{"compound": "K6PbI8", "space_group": "Fm-3m", "method": "r2SCAN+rVV10 shifted to the HSE06 gap", "long-wavelength refractive index": 1.83, "electronic dielectric constant": 3.36, "refractive index at 589 nm": 1.90, "Abbe number": 18, "E_onset (direct absorption, α = 1/μm) [eV]": 4.33, "calculated E_onset − Eg [eV]": 0.10}